| Compound | Symmetry | Method | Remark | Magnetic moment [μB per formula unit] |
|---|---|---|---|---|
| NaO2 | P21/c | GGA-PBE | - | 1.00 |
| TiRhCoPb | F-43m | r²SCAN | not the ground state | 2.0 |
| Zr6Rh2Cu | I4/mcm | r²SCAN | - | 0.00 |
| RbCdSb | P-6m2 | r²SCAN+rVV10 | - | 0.00 |
| ZrWCoSi2 | I-4m2 | PBEsol+SOC | another spin order may be lower | 1.28 |
| Ca3WO6 | P21/c | HSEsol | - | 0.00 |
| Y3O3SCl | R-3m | r²SCAN | - | 0.00 |
| Cs4Cu3F8 | I4/mmm | GGA-PBE | - | 0.00 |